Computed values

Crystal, Space group, Theory, Result
BaLa14Y, "Amm2, orthorhombic", r²SCAN, Ba 5p orbital occupancy per atom 5.8; barycentre of the filled part of the Ba 5p band referenced to the Fermi energy -13.84 eV; La 5d orbital occupancy per atom 2.3; barycentre of the filled part of the La 5d band referenced to the Fermi energy -0.94 eV; La 4f orbital occupancy per atom 0.1; barycentre of the filled part of the La 4f band referenced to the Fermi energy -0.64 eV
ScCu8Ga3, "P3m1, trigonal", r²SCAN, Ga 4p orbital occupancy per atom 2.6; barycentre of the filled part of the Ga 4p band referenced to the Fermi energy -3.78 eV
TaPt6In, P4/mmm, r²SCAN, In 5p orbital occupancy per atom 2.1; barycentre of the filled part of the In 5p band referenced to the Fermi energy -4.95 eV
Sc2Ni9In, R-3m, r²SCAN, Sc 3d orbital occupancy per atom 1.9; barycentre of the filled part of the Sc 3d band referenced to the Fermi energy -2.49 eV; Ni 3d orbital occupancy per atom 8.9; barycentre of the filled part of the Ni 3d band referenced to the Fermi energy -2.06 eV; In 5s orbital occupancy per atom 1.3; barycentre of the filled part of the In 5s band referenced to the Fermi energy -6.47 eV
BaPtIn3, "P4/nmm, tetragonal", r²SCAN, Ba 5p orbital occupancy per atom 5.9; barycentre of the filled part of the Ba 5p band referenced to the Fermi energy -13.76 eV; Pt 5d orbital occupancy per atom 9.2; barycentre of the filled part of the Pt 5d band referenced to the Fermi energy -2.99 eV; In 5s orbital occupancy per atom 1.2; barycentre of the filled part of the In 5s band referenced to the Fermi energy -5.46 eV
Ca2Pd5Zn2Sb, P4/mbm, r²SCAN, Sb 5p orbital occupancy per atom 3.7; barycentre of the filled part of the Sb 5p band referenced to the Fermi energy -3.65 eV
Nb2VRu, "P4/mmm, tetragonal", r²SCAN, Nb 4d orbital occupancy per atom 4.2; barycentre of the filled part of the Nb 4d band referenced to the Fermi energy -2.46 eV; V 3d orbital occupancy per atom 3.9; barycentre of the filled part of the V 3d band referenced to the Fermi energy -1.44 eV; Ru 4d orbital occupancy per atom 7.3; barycentre of the filled part of the Ru 4d band referenced to the Fermi energy -3.12 eV
Pb2(BO3)Br, "P321, trigonal", r²SCAN, O 2p orbital occupancy per atom 4.9; normalized first moment of the occupied O 2p projected density of states about the VBM -3.18 eV; Br 4p orbital occupancy per atom 5.5; normalized first moment of the occupied Br 4p projected density of states about the VBM -1.12 eV
Pd12Al3Bi, "P4/mmm, tetragonal", r²SCAN, Bi 6p orbital occupancy per atom 2.9; barycentre of the filled part of the Bi 6p band referenced to the Fermi energy -4.64 eV
C4H4N2O10V4Zn, "Cmcm, orthorhombic", r2SCAN+rVV10, O 2p orbital occupancy per atom 4.8; normalized first moment of the occupied O 2p projected density of states about the VBM -4.59 eV; N 2p orbital occupancy per atom 3.2; normalized first moment of the occupied N 2p projected density of states about the VBM -6.28 eV; H 1s orbital occupancy per atom 0.6; normalized first moment of the occupied H 1s projected density of states about the VBM -7.76 eV
Ni8ZnSn2, "Immm, orthorhombic", r²SCAN, Sn 5p orbital occupancy per atom 3.0; barycentre of the filled part of the Sn 5p band referenced to the Fermi energy -4.12 eV
Sr2LaPtO6, P21/c, r²SCAN, O 2p orbital occupancy per atom 4.9; barycentre of the filled part of the O 2p band referenced to the Fermi energy -2.49 eV
LiCuFeO4, Imma, r2SCAN+U, Cu 3d orbital occupancy per atom 9.0; normalized first moment of the occupied Cu 3d projected density of states about the VBM -3.96 eV; Fe 3d orbital occupancy per atom 5.6; normalized first moment of the occupied Fe 3d projected density of states about the VBM -5.51 eV; O 2p orbital occupancy per atom 5.0; normalized first moment of the occupied O 2p projected density of states about the VBM -2.83 eV
Ba2SrPt2, "C2/m, monoclinic", r²SCAN, Ba 5p orbital occupancy per atom 6.0; barycentre of the filled part of the Ba 5p band referenced to the Fermi energy -13.89 eV; Pt 5d orbital occupancy per atom 9.5; barycentre of the filled part of the Pt 5d band referenced to the Fermi energy -2.61 eV
ScNiSb, "P63/mmc, hexagonal", r²SCAN, Sb 5p orbital occupancy per atom 3.9; barycentre of the filled part of the Sb 5p band referenced to the Fermi energy -3.56 eV
SrAuGa3, "I4mm, tetragonal", r²SCAN, Au 5d orbital occupancy per atom 9.6; barycentre of the filled part of the Au 5d band referenced to the Fermi energy -5.18 eV; Ga 4s orbital occupancy per atom 1.2; barycentre of the filled part of the Ga 4s band referenced to the Fermi energy -6.30 eV; Ga 4p orbital occupancy per atom 2.3; barycentre of the filled part of the Ga 4p band referenced to the Fermi energy -3.20 eV